DFT results

* UInCl4 in C2/c: r2SCAN+U Cl 3p electron count per atom (filled states) 5.4, DOS-weighted average of E − E_VBM over occupied Cl 3p states -4.13 eV
* ZnRhMgSr in R3m: r2SCAN imaginary part of the dielectric constant due to interband transitions at 3 eV 5.8, imaginary part of the dielectric constant due to interband transitions at 5 eV 2.1
* AlInCu2Se3S in P1: r2SCAN ΔE(VB1–VB2) 0.01 eV
* VOF3 in P4_1: r2SCAN ΔE(VB1–VB2) 0.02 eV
* Ni2O5P(101) surface in I4_1/amd, outermost layer half a layer of O, subsurface O and 3 Ni and, on the other side, outermost layer half a layer of O, subsurface 3 O: r2SCAN average surface energy 1.62 J/m², isotropic part of the mean tensile surface stress 1.2 N/m
* Pb3Sn2Si3 in Cmm2, -1% biaxial strain in the (001) plane: r2SCAN+rVV10 near-Fermi-level density of states (DOS, window half-width ≈ 0.2 eV) 0.136 states/eV per atom
* InRhSrBa in R3m: r2SCAN+rVV10 Ba 5p electron count per atom (filled states) 6.0, centroid of the occupied Ba 5p PDOS (EF = 0) -14.24 eV, Rh 4d electron count per atom (filled states) 8.7, centroid of the occupied Rh 4d PDOS (EF = 0) -1.95 eV, In 5s electron count per atom (filled states) 1.5, centroid of the occupied In 5s PDOS (EF = 0) -5.82 eV
* GaPd6Mg in Cmmm: r2SCAN electric field gradient (EFG) Vzz at magnesium nuclei 0.87 ×10²¹ V/m², Mg-site field-gradient asymmetry parameter 0.08, Mg NQCC (absolute value) 4.17 MHz, frequency of the uppermost Mg NQR line 1.25 MHz, electric field gradient (EFG) Vzz at gallium nuclei 5.08 ×10²¹ V/m², Ga-site field-gradient asymmetry parameter 0.19
* SnRh2Ba in P6_3/mmc: r2SCAN average interband dielectric loss factor ε″ over the 800–2500 nm band 25
* BaZnGe in P63/mmc: r2SCAN formation enthalpy -0.60 eV per atom
* KFeTiSe3 in P21/m: r2SCAN electric field gradient (EFG) Vzz at titanium nuclei -2.35 ×10²¹ V/m², Ti-site field-gradient asymmetry parameter 0.17, Ti NQCC (absolute value) 14.0 MHz, frequency of the uppermost Ti NQR line 3.00 MHz
* SnFeNbLi in F-43m: HSE06 volume 14.0 Å³/atom
* chalcopyrite LiGaTe2 in I-42d: HSE06 formation enthalpy -0.76 eV per atom
* YAG (Al5Y3O12) in Ia-3d: r2SCAN calculated density 4.55 g/cm³, energy relative to the most stable decomposition products -21 meV atom⁻¹, cohesive energy per atom 6.80 eV per atom [experiment: density 4.54 g/cm³ (garnet, single crystal)]
* C3H6CdO6 in C2/c: r2SCAN+rVV10 hole effective mass along the b axis 1.1 m0, hole effective mass mh* at 6° from the (100) normal 35 m0
* GaIrRuZr in F-43m: r2SCAN volume-normalised absorption cross-section of a small spherical particle in water over 400–700 nm 8.2 μm²/μm³, volume-normalised absorption cross-section of a small spherical particle in water over 700–1350 nm 2.4 μm²/μm³
* Ga9Co2Sr in P6/mmm: r2SCAN volume-normalised absorption cross-section of a small spherical particle in water over 400–700 nm 9.4 μm²/μm³, volume-normalised absorption cross-section of a small spherical particle in water over 700–1350 nm 2.6 μm²/μm³
* V3CeCa3NaO13 in P-1: r2SCAN+U compression modulus 78 GPa
* NbSnVS6 in R3: HSE06+D3(BJ) calculated band gap Eg 0.00 eV
* Mo2PrSi2C in P4/mmm: r2SCAN C 2p electron count per atom (filled states) 3.1, centroid of the occupied C 2p PDOS (EF = 0) -4.28 eV
* ZrSe2O6 in P-3m1: r2SCAN+rVV10 minimum selenium–oxygen bond distance d_min 1.69 Å, minimum zirconium–oxygen bond distance d_min 2.07 Å
* orthorhombic PbCsBr3(101) surface, outermost layer Br, subsurface Cs: r2SCAN+rVV10 out-of-plane displacement of outer bromine atoms (positive away from the slab centre) 0.01 Å
* PbCaTe2 in P4/mmm: PBEsol effective mass of electrons 0.13 m0
* CaSrS2 in R-3m: PBEsol θD^el 386.1 K
* Tl2P2S6 in Immm: r2SCAN+SOC r2SCAN+SOC band gap 2.02 eV
* In2PAs in P3m1, -2.4% biaxial strain in the (0001) plane: SevenNet-0 (machine-learned potential) volume 27.0 Å³/atom
* AlNi5As in P4/mmm, point defect Vac_Ni^0 (10-fold site), 28-atom cell, from the pure elements: r2SCAN formation energy 1.18 eV
* KMoO6I in P2_1/c: r2SCAN mean net atomic charge of K from Bader analysis 0.90 e, mean net atomic charge of Mo from Bader analysis 2.79 e, mean net atomic charge of I from Bader analysis 2.67 e, mean net atomic charge of O from Bader analysis -1.06 e
* NbCo3O8 in Cc: r2SCAN+U energy above the ground-state hull 164 meV atom⁻¹, calculated density 5.29 g/cm³
* Pd5YP2 in Immm: r2SCAN resistivity–mean free path product along the worst axis 20.5 ×10⁻¹⁶ Ω m²
* Al2PdIr in Fm-3m: r2SCAN wavelength at the reflectance minimum 470 nm, reflectance R(λ_dip) 31 %
* AgYSe2 in P-42_1m, holes: r2SCAN+SOC (PF/τ)_max (300 K) 6.8 ×10¹⁰ W/(m K² s), (PF/τ)_max (600 K) 24 ×10¹⁰ W/(m K² s), (PF/τ)_max (900 K) 45 ×10¹⁰ W/(m K² s)